Calculated properties

amorphous Si42.86N57.14 (at.%), Sn incorporated on the Si site by DFT-HSE06 (remark: this method missed its lab check in oxides; a learned potential made the glass; only 3 of 6 sites gave a value) => standard deviation over sites of the vertical charge transition level above the VBM, charge 0 to -1 0.45 eV
amorphous La20Al20O60 (at.%), B incorporated on the Al site by DFT-HSE06 (remark: this method missed its lab check; a learned potential made the glass) => standard deviation over sites of the vertical charge transition level above the VBM, charge +1 to 0 0.25 eV
amorphous Sc40O60 (at.%), Zr incorporated on the Sc site by DFT-HSE06 (remark: this method missed its lab check; a learned potential made the glass; only 2 of 6 sites gave a value) => standard deviation over sites of the vertical charge transition level above the VBM, charge +1 to 0 0.08 eV
amorphous Al25Si12.5O62.5 (at.%), N incorporated on the O site by DFT-HSE06 (remark: this method missed its lab check; a learned potential made the glass; HSE06 spreads holes too much in silica) => standard deviation over sites of the vertical charge transition level above the VBM, charge 0 to -1 0.45 eV, standard deviation over sites of the vertical charge transition level above the VBM, charge -1 to 0 0.31 eV
amorphous In40O60 (at.%), interstitial F by DFT-HSE06 (remark: this method missed its lab check; a learned potential made the glass; often inside a band) => standard deviation over sites of the vertical charge transition level above the VBM, charge 0 to -1 0.27 eV
amorphous Na22.22Si22.22O55.56 (at.%), Sb incorporated on the Si site by DFT-HSE06 (remark: this method missed its lab check; a learned potential made the glass; HSE06 spreads holes too much in silica; often inside a band) => standard deviation over sites of the vertical charge transition level above the VBM, charge 0 to +1 0.52 eV
amorphous Al40O60 (at.%), S incorporated on the Al site by DFT-HSE06 (remark: this method missed its lab check; a learned potential made the glass) => standard deviation over sites of the vertical charge transition level above the VBM, charge +2 to +1 0.42 eV, standard deviation over sites of the vertical charge transition level above the VBM, charge 0 to +1 0.34 eV
amorphous Hf18.18Si18.18N18.18O45.45 (at.%), Ta incorporated on the Hf site by DFT-HSE06 (remark: this method missed its lab check in oxides; a learned potential made the glass) => standard deviation over sites of the vertical charge transition level above the VBM, charge +1 to 0 0.25 eV, standard deviation over sites of the vertical charge transition level above the VBM, charge 0 to +1 0.40 eV, standard deviation over sites of the vertical charge transition level above the VBM, charge -1 to 0 0.90 eV